{"compound": "HgZn(SCN)4", "space_group": "I-4", "method": "r2SCAN", "per-atom electron population of the occupied Hg(5d) states": 10, "mean energy of the filled mercury 5d states measured from the valence band edge [eV]": -5.76, "per-atom electron population of the occupied Zn(3d) states": 9.9, "mean energy of the filled zinc 3d states measured from the valence band edge [eV]": -5.04, "per-atom electron population of the occupied C(2p) states": 2.1, "mean energy of the filled carbon 2p states measured from the valence band edge [eV]": -3.94}
{"compound": "BaTi5Al3", "space_group": "P21/m", "method": "r2SCAN", "net magnetization [Bohr magnetons per atom]": 0.00}
{"compound": "La2CoIr4P3", "space_group": "P-4m2", "method": "r2SCAN", "volume scaling exponent of the magnetic moment": 0.30, "modulus of hydrostatic compression [GPa]": 187}
{"compound": "K2BiUO6", "space_group": "P4/m", "method": "r2SCAN", "formation energy [eV/atom]": -2.33}